Simulation summary

Calculations on monoclinic B2Al2P3Sb in Cm, monoclinic with MACE-MPA-0+D3(BJ) (machine-learned potential) yield a volume of the unit cell of 274.7 Å³, a number of formula units Z of 2 and a volume per atom of 17.17 Å³. With PET-OMAD-S (machine-learned potential), we obtain for hexagonal PdAg in P-6m2, hexagonal a conventional cell volume (2 atoms) of 30.99 Å³. With GGA-PBEsol, we obtain for tetragonal ordered Sr0.5Ca0.5F2 in P4/mmm, tetragonal a unit-cell volume of 87.74 Å³ and a number of atoms in the cell of 6. Calculations on tetragonal PbSi in I-4m2, tetragonal with GGA-PBE yield a unit cell volume (4 atoms) of 98.61 Å³. With GGA-PBEsol, we obtain for rhombohedral Ir3Si4 in R-3m, rhombohedral a cell volume V (hexagonal axes, Z = 3) of 318.1 Å³. With r²SCAN, we obtain for hexagonal CaCdPb in P-62m, hexagonal a unit cell volume of 249.8 Å³ and a number of atoms in the cell of 9. With r²SCAN, we obtain for trigonal GeSiO4 in P321, trigonal a cell volume of 200.6 Å³, a number of formula units Z of 2 and a volume per atom of 16.72 Å³. Calculations on hexagonal NaInSbH in P63mc, hexagonal with PET-MAD-S 1.6 (machine-learned potential) yield a volume of the unit cell (Z = 2) of 197.1 Å³ and a volume per atom of 24.64 Å³. Calculations on trigonal Mo2W2S7Te in P3m1, trigonal with r2SCAN+D3(BJ) yield a cell volume V of 224.7 Å³ and a number of formula units Z of 1. Calculations on orthorhombic Ca4SiGeO8 in F222, orthorhombic with BLYP+D3(BJ) yield a unit cell volume (56 atoms) of 763.2 Å³ and a volume per atom of 13.63 Å³. Calculations on t-HfO2 with GGA-PBE yield a volume of the unit cell of 68.02 Å³ and a number of formula units Z of 2. Calculations on tetragonal Ca4Al6CrO16 in I-4, tetragonal with r²SCAN yield a unit-cell volume (54 atoms) of 799.7 Å³. With r²SCAN, we obtain for cubic Zr3Al3C in Fd-3m, cubic a unit cell volume (Z = 16) of 1903 Å³. With MACE-MPA-0 (machine-learned potential), we obtain for LiNi4Sb2 in R-3m a unit cell volume (hexagonal axes) of 328.9 Å³, a number of formula units Z of 3 and a volume per atom of 15.66 Å³. With r²SCAN, we obtain for Hf2Re3Fe in P63/mmc a unit cell volume (Z = 2) of 198.1 Å³. Calculations on monoclinic InAsS in P21/m, monoclinic with r²SCAN yield a unit cell volume (Z = 2) of 132.7 Å³ and a volume per atom of 22.11 Å³. With SevenNet-0 (machine-learned potential), we obtain for monoclinic Hf5VC6 in C2/m, monoclinic a cell volume V of 290.7 Å³ and a number of formula units Z of 2. Calculations on tetragonal TaSbSe5 in I4mm, tetragonal with PET-OMAD-S (machine-learned potential) yield a unit cell volume of 624.5 Å³, a number of formula units Z of 2 and a volume per atom of 44.61 Å³. With r²SCAN, we obtain for hexagonal Hf3C2S in P63/mmc, hexagonal a conventional cell volume (12 atoms) of 169.2 Å³ and a volume per atom of 14.10 Å³. With PET-MAD-S 1.6 (machine-learned potential), we obtain for trigonal AgZrSe2 in P-3m1, trigonal a unit cell volume of 86.35 Å³ and a number of formula units Z of 1. Calculations on hexagonal ordered Si0.5Ge0.5 in P-6m2, hexagonal with r²SCAN yield a cell volume V (4 atoms) of 85.32 Å³. With r²SCAN, we obtain for RbYSnF6 in P21/m a unit cell volume (Z = 2) of 318.8 Å³. With r²SCAN, we obtain for tetragonal ZrNi2Al5 in I4/mmm, tetragonal a volume of the unit cell (16 atoms) of 231.4 Å³. With PET-OMat-S (machine-learned potential), we obtain for monoclinic Pt2Co2SiSn3 in Pm, monoclinic a cell volume V (8 atoms) of 141.8 Å³.